Simulation summary

We ran WC on hexagonal CaCuNiSi (P63mc, no. 186) and found that its unit cell volume (Z = 2) is 135.6 Å³.
When tetragonal Cl5Na2Ni (I4mm, no. 107) is calculated with GGA-PBEsol (remark: doubtful: it relaxed to a cell whose proportions differ from the given one's by over 8%), the cell volume V is 372.9 Å³ and the number of formula units Z is 2.
We ran r²SCAN on orthorhombic zinc monoantimonide and found that its unit cell volume is 391.2 Å³, its number of formula units Z is 8 and its volume per atom is 24.45 Å³.
When ZrSnS2Se2 (C2/m) is calculated with r²SCAN+rVV10, the volume of the unit cell (Z = 2) is 290.4 Å³.
We ran GGA-PBEsol on diamond-cubic germanium (Fd-3m, no. 227) and found that its volume of the unit cell is 182.7 Å³ and its number of atoms in the cell is 8.
When tetragonal Ir4Mg3Ta (P4/mmm, no. 123) is calculated with r²SCAN, the volume of the unit cell is 119.9 Å³, the number of formula units Z is 1 and the volume per atom is 14.99 Å³.
We ran BEEF-vdW on orthorhombic AuPdRhZr (Pmmm, no. 47) and found that its cell volume V is 67.67 Å³ and its number of atoms in the cell is 4.
We ran r²SCAN on orthorhombic Ag3Ti (Pmmn, no. 59) and found that its unit-cell volume is 136.1 Å³, its number of atoms in the cell is 8 and its volume per atom is 17.01 Å³.